Formula; Space group; System; Method; Remark; Result
ilmenite-type calcium metastannate; -; fluorine substitutional on oxygen; r2SCAN with HSE06 band edges; further charges may be stable; "unpaired electrons (charge +1) 0.00; unpaired electrons (charge 0) 1"
Na3SiSe4; P21/c; Na vacancy, site 4e at 0.43 0.61 0.48; r2SCAN+rVV10 with HSE06 band edges; further charges may be stable; "unpaired electrons (charge 0) 1; unpaired electrons (charge -1) 0.00"
bixbyite scandium sesquioxide; -; zirconium substitutional on scandium, crystallographic site 8a located at 0, 0, 0; r2SCAN with HSE06 band edges; -; "unpaired electrons (charge +1) 0.00; unpaired electrons (charge 0) 1; unpaired electrons (charge -1) 0.00"
YAP (yttrium monoaluminate); -; aluminum self-interstitial; r2SCAN with HSE06 band edges; further charges may be stable; "unpaired electrons (charge +3) 0.00; unpaired electrons (charge +2) 1; unpaired electrons (charge +1) 0.00"
rock-salt ScN; Fm-3m; interstitial N; r2SCAN with HSE06 band edges; -; "unpaired electrons (charge +1) 0.00; unpaired electrons (charge 0) 1; unpaired electrons (charge -1) 0.00"
CdZnSe2; Cm; selenium self-interstitial; r2SCAN+rVV10 with HSE06 band edges; -; "unpaired electrons (charge +1) 1; unpaired electrons (charge 0) 0.00"
Mg3ZnO4; P-43m; O vacancy; r2SCAN with HSE06 band edges; further charges may be stable; "unpaired electrons (charge +2) 0.00; unpaired electrons (charge +1) 1; unpaired electrons (charge 0) 0.00"
alpha-BaZn2As2; -; zinc-on-arsenic antisite defect, 4c site (0.48, 0.25, 0.66); r2SCAN with HSE06 band edges; further charges may be stable; "unpaired electrons (charge 0) 1; unpaired electrons (charge -1) 0.00"
CuNbO3; C2/m; niobium self-interstitial; r2SCAN with HSE06 band edges; further charges may be stable; "unpaired electrons (charge +5) 0.00; unpaired electrons (charge +4) 1; unpaired electrons (charge +3) 0.00; unpaired electrons (charge +2) 1; unpaired electrons (charge +1) 0.00"
HgCd3Te4; P-4m2; manganese substitutional on cadmium, 2f site at (0.5, 0.5, 0.25); r2SCAN+rVV10 with HSE06 band edges; -; unpaired electrons (charge 0) 5
TmOI (thulium oxide iodide); P4/nmm; oxygen self-interstitial; r2SCAN+rVV10 with HSE06 band edges; further charges may be stable; "unpaired electrons (charge 0) 0.00; unpaired electrons (charge -1) 1; unpaired electrons (charge -2) 0.00"
tetragonal barium dioxide; -; chlorine substitutional on oxygen; r2SCAN with HSE06 band edges; -; "unpaired electrons (charge +1) 0.00; unpaired electrons (charge 0) 1; unpaired electrons (charge -1) 0.00"